rock-salt zirconium mononitride (Fm-3m); OFR2; unit cell volume: 95.43 Å³; number of atoms in the cell: 8
NaCdSb (P4/nmm); PET-OMAD-S (machine-learned potential); unit cell volume (Z = 2): 161.8 Å³